Task: estimate the DFT (r2SCAN) result for Sc2SbSe (space group Pbam).
Answer: elongation of the equilibrium shape 1.08, flatness of the equilibrium shape 1.09, share of the equilibrium shape on its main form of face 40 %, mean surface energy of the equilibrium shape 0.92 J/m², formation energy of a 5 nm particle -1.336 eV per atom and sphericity of the equilibrium shape 0.95

Task: estimate the DFT (r2SCAN) result for AgAu4 (space group Immm).
Answer: bulk modulus 145 GPa

Q: What does optB88-vdW give for TiW2Mo4Al (space group R3m) (R3m order with 75% unlike pairs)?
A: The density of states within about 0.4 eV of the Fermi level is 0.849 states/eV per atom.

Task: estimate the PET-OMAD-S (machine-learned potential) result for TiNiSi2 (space group P4/nmm).
Answer: volume 13.0 Å³/atom

Q: What does DFT (r2SCAN) give for V12Au3Al (space group Pmmm)?
A: The shear modulus is 79.4 GPa, the Young's modulus is 202 GPa, the Poisson ratio is 0.27, the density is 8.86 g/cm³, the hydrostatic bulk modulus is 148 GPa and the universal anisotropy index is 0.39.

Task: estimate the DFT (r2SCAN) result for BaSrCaSeO6 (space group F-43m).
Answer: electrons per atom (filled shells, Ba 5p) 5.9, band centre from the valence band top (filled shells, Ba 5p) -10.39 eV, electrons per atom (filled shells, Se 4p) 1.3, band centre from the valence band top (filled shells, Se 4p) -5.92 eV, electrons per atom (filled shells, O 2p) 5.1 and band centre from the valence band top (filled shells, O 2p) -2.13 eV

Task: estimate the DFT (r2SCAN) result for V3Mn2Co (space group P4/mmm).
Answer: density 7.08 g/cm³

Task: estimate the r2SCAN+U+rVV10 result for Cs2CoBr4Cl2 (space group Immm).
Answer: states at the Fermi level per eV per atom of its element (Co 3d) 0.15, states at the Fermi level per eV per atom of its element (Br 4p) 0.62 and states at the Fermi level per eV per atom of its element (Cl 3p) 0.085